formula  symmetry  system  theory  remark  result
CaNi2O4  Cmcm  -  r2SCAN+U  -  shortest Ni–O bond length 1.87 Å; shortest Ca–O bond length 2.23 Å
GaInO4Zn  R3m  substitutional lithium impurity at the zinc site (Li_Zn), at the defect's most favorable μ limit  r2SCAN with HSE06 band edges  -  formation energy for EF in the middle of the band gap 1.44 eV
Br6HgIn2Zr  R3  -  r2SCAN+rVV10  -  computed bandgap energy 2.01 eV
Na2CdMnBr6  R3  -  HSE06  -  maximum magnitude of the atomic-sphere moment μ(Mn) 4.56 μB
ordered K2S0.5Se0.5  P4/mmm  -  PBEsol  -  lowest q = 0 optical phonon frequency ν_opt (minus sign if imaginary) 76.07 cm⁻¹; average electronic part of the relative permittivity 3.270; isotropically averaged refractive index n(λ → ∞) 1.808; refractive index difference ne − no 0.000
Ag3CuRh2O6  C2/m  -  r2SCAN+U  -  (ρλ)_max (worst transport axis) 115 ×10⁻¹⁶ Ω m²; degree of spin polarization of the current -99 %
ordered Mg0.125Zn0.875Se  F-43m  substitutional zirconium impurity at the magnesium site (Zr_Mg), at the defect's most favorable μ limit  r2SCAN with HSE06 band edges  further charges may be stable  E_f(q = +2, EF = E_VBM) -1.33 eV; E_f(q = +1, EF = E_VBM) 0.16 eV; E_f(q = 0, EF = E_VBM) 2.47 eV
LaS3Sc  Cmcm  in the LaYS3 lattice  PBEsol  -  lowest q = 0 optical phonon frequency ν_opt (minus sign if imaginary) 69.92 cm⁻¹